{"formula": "orthorhombic MoCoSi", "sg": "Pnma", "xc": "PET-OMat-S (machine-learned potential)", "volume of the unit cell [Å³]": 151.3, "number of formula units Z": 4, "volume per atom [Å³]": 12.61}
{"formula": "BaAu2VSe4", "sg": "I222", "xc": "SevenNet-l3i5 (machine-learned potential)", "volume of the unit cell (Z = 2) [Å³]": 452.3}